Simulation summary

| Crystal | Symmetry | Theory | Remark | Result |
|---|---|---|---|---|
| NbHf3N | No. 221 | GGA-PBEsol | - | unit cell volume 85.37 Å³; number of formula units Z 1 |
| CdPSe3 | No. 148 | r2SCAN+D3(BJ) | - | unit cell volume (hexagonal axes) 742.3 Å³; number of atoms in the cell 30 |
| NbAsS5 | No. 12 | r2SCAN+rVV10 | - | unit cell volume 602.8 Å³; number of atoms in the cell 28 |
| C18H38N4O8 | P-1 | r2SCAN+rVV10 | - | unit cell volume 524.3 Å³; number of formula units Z 1; volume per atom 7.710 Å³ |
| FeLaBa2O6 | No. 225 | LC-ωPBE | not the ground state | unit cell volume (Z = 4) 579.9 Å³ |
| YLiK2I6 | No. 225 | r²SCAN | - | unit cell volume 1684 Å³; number of atoms in the cell 40 |
| BiNiLa | No. 216 | LDA | - | unit cell volume (Z = 4) 284.9 Å³ |
| BaP2O6 | P-31m | GGA-PBEsol | - | unit cell volume 105.5 Å³; number of formula units Z 1 |
| Ca2RbO6I | No. 148 | r2SCAN+D4 | - | unit cell volume (hexagonal axes, Z = 3) 468.4 Å³ |
| Pt2SrAs2 | No. 14 | r²SCAN | - | unit cell volume 400.0 Å³; number of atoms in the cell 20 |
| K2MnAs | P4/nmm | r²SCAN | - | unit cell volume (8 atoms) 313.1 Å³ |
| Pt2Fe3NaO9 | No. 167 | r2SCAN+U | - | unit cell volume (hexagonal axes, Z = 6) 998.1 Å³; volume per atom 11.09 Å³ |
| Zr2BiKO6 | No. 25 | MACE-MPA-0 (machine-learned potential) | - | unit cell volume 151.0 Å³; number of formula units Z 1; volume per atom 15.10 Å³ |
| NiFr2HF3 | No. 42 | PET-MAD-S 1.6 (machine-learned potential) | - | unit cell volume 697.8 Å³; number of formula units Z 4 |
| CsNaMoSe4 | I-4 | r2SCAN+rVV10 | - | unit cell volume (14 atoms) 464.4 Å³ |
| Au3RbPI | No. 156 | AM05 | - | unit cell volume (6 atoms) 192.3 Å³ |